DFT results

compound; space group; functional; result
Pt2Ti3Si4; P3m1; PET-OMat-S (machine-learned potential); unit cell volume (Z = 1) 149.9 Å³
wurtzite AlAs; P63mc; r2SCAN; "unit cell volume 91.50 Å³; number of formula units Z 2"